Formula  Space group  Case  Theory  Remark  Result
Al2RuHf6  P-62m  neutral point defect Ru(Al), 27 atoms/cell  PBEsol  -  density of states within about 0.4 eV of the Fermi level 0.976 states/eV per atom
SnPt2Y2  P4/mbm  point defect Ni(Pt), 1 in every 12 substituted  HSE06  -  density of states within about 0.4 eV of the Fermi level 0.378 states/eV per atom
Ir2VTa  P4/mmm  SL with (m, n) = (1, 1)  AM05  -  density of states within about 0.4 eV of the Fermi level 0.843 states/eV per atom
Ga4Sb3P  P-43m  -  optB88-vdW  -  density of states within about 0.4 eV of the Fermi level 0.078 states/eV per atom
Rh9Ta2Zr  P-3m1  -  r2SCAN+SOC  -  density of states within about 0.4 eV of the Fermi level 0.634 states/eV per atom; energy of mixing from TaRh3 and ZrRh3 in the Pm-3m structure -5.357 meV/atom
pyrochlore bismuth iridate  -  -  MS1  -  density of states within about 0.4 eV of the Fermi level 0.337 states/eV per atom
W3VSe8  Pmm2  -  r2SCAN+D3(BJ)  doubtful: a missing or small moment may come from starting with too little spin, or none  density of states within about 0.4 eV of the Fermi level 0.283 states/eV per atom
Y2SrS3  P-3m1  P-3m1 ordering, 33% unlike pairs  HSE06  -  density of states within about 0.4 eV of the Fermi level 0.279 states/eV per atom
Co7Hf4Ge3Si3  R3m  -  r2SCAN  -  density of states within about 0.4 eV of the Fermi level 0.470 states/eV per atom
InCuLu  P31m  point defect Zr(Lu), 1 in every 9 substituted  r2SCAN-L  -  density of states within about 0.4 eV of the Fermi level 0.397 states/eV per atom
Al10Nb3Ti3  Cmmm  neutral point defect V(Al) (next to 6 Al, 2 Nb and 4 Ti), 32 atoms/cell  rMS-RPBEl  -  density of states within about 0.4 eV of the Fermi level 0.568 states/eV per atom
CdCo7O8  P3m1  -  PBEsol  not the ground state  density of states within about 0.4 eV of the Fermi level 1.116 states/eV per atom; spin polarisation near the Fermi level -50.00 %; largest spin moment on one atom 2.410 μB
Pt3B  P2221  -  optB88-vdW  -  density of states within about 0.4 eV of the Fermi level 0.469 states/eV per atom
BaMgPdCd  Cm  -  r2SCAN+SOC  -  density of states within about 0.4 eV of the Fermi level 0.541 states/eV per atom
Ni3Ca2As4  P4mm  point defect Ge(As) (5-fold site), 1 in every 16 substituted  LDA  -  density of states within about 0.4 eV of the Fermi level 0.550 states/eV per atom
Al4Rh4Ir4CdLi3  P-43m  -  SOGGA  doubtful  density of states within about 0.4 eV of the Fermi level 0.625 states/eV per atom
V2Ni4Ge5  Ibam  lattice fixed to that of Ti4V2Ge5  r2SCAN+rVV10  -  density of states within about 0.4 eV of the Fermi level 0.709 states/eV per atom
SnPd6Cr  P4/mmm  neutral point defect V(Sn), 32 atoms/cell  r2SCAN  -  density of states within about 0.4 eV of the Fermi level 0.993 states/eV per atom; spin polarisation near the Fermi level 36.50 %; net spin moment of the cell 12.48 μB; largest spin moment on one atom 3.466 μB
YLaBa8O10  P4  -  PBEsol  -  density of states within about 0.4 eV of the Fermi level 0.213 states/eV per atom
Hf2Mn2CSi2  I4/mmm  non-spin-polarized  LDA  -  density of states within about 0.4 eV of the Fermi level 0.869 states/eV per atom
InNbMg2  P4/mmm  neutral point defect Mg(In), 32 atoms/cell  AM05  -  density of states within about 0.4 eV of the Fermi level 0.436 states/eV per atom
Ni3CoHf2Si4  P-4m2  -  PBEsol  -  density of states within about 0.4 eV of the Fermi level 0.602 states/eV per atom; spin polarisation near the Fermi level 1.32 %; shear modulus (Hill average) 87.26 GPa; Young's modulus (Hill average) 227.0 GPa; elastic constant C11 271.6 GPa; elastic constant C12 118.9 GPa
Ti5TaO12  C2/m  -  r2SCAN  -  density of states within about 0.4 eV of the Fermi level 0.478 states/eV per atom
Ga6N2PAs3  P1  point defect S(N) (site 2 of 2), 1 in every 4 substituted  HSE06  -  density of states within about 0.4 eV of the Fermi level 0.084 states/eV per atom
ordered Sc3Ga0.25Al0.75  P4/mmm  neutral point defect V(Al) (site 2 of 2), 32 atoms/cell  PBEsol  -  density of states within about 0.4 eV of the Fermi level 1.447 states/eV per atom
Ti3N  R-3c  point defect Sn(Ti), 1 in every 24 substituted  N12  -  density of states within about 0.4 eV of the Fermi level 0.853 states/eV per atom
MoV3O6  R3  point defect N(O) (site 2 of 2), 1 in every 24 substituted  LDA  doubtful  density of states within about 0.4 eV of the Fermi level 0.646 states/eV per atom; spin polarisation near the Fermi level 43.51 %; net spin moment of the cell 12.62 μB; largest spin moment on one atom 1.377 μB
VSn3Se8  P-3m1  -  r2SCAN+rVV10  -  density of states within about 0.4 eV of the Fermi level 0.290 states/eV per atom; spin polarisation near the Fermi level 68.87 %; largest spin moment on one atom 1.712 μB
AuZr2  C2/m  -  HSE06  doubtful: this method may have relaxed the cell to another structure than the given one  density of states within about 0.4 eV of the Fermi level 0.402 states/eV per atom
VWS4  Cmm2  -  LDA  -  density of states within about 0.4 eV of the Fermi level 0.494 states/eV per atom
InZr2Mg  I4/mmm  neutral point defect N(i), 32 atoms/cell  r2SCAN-L  -  density of states within about 0.4 eV of the Fermi level 0.806 states/eV per atom
Al3CuNi3Pt  P4mm  point defect Ag(Pt), 1 in every 4 substituted  rev-vdW-DF2  -  density of states within about 0.4 eV of the Fermi level 0.408 states/eV per atom